{"formula": "Mn5Pd6Au", "sg": "Immm", "xc": "r²SCAN", "sizes of spin moments (with spin-orbit coupling, Mn) [μB]": 4.14}
{"formula": "Pd2Pt9Cu", "sg": "P4/mmm", "xc": "r²SCAN", "sizes of spin moments (with spin-orbit coupling, Pd) [μB]": 0.00, "net spin moment (with spin-orbit coupling) [μB per formula unit]": 0.00}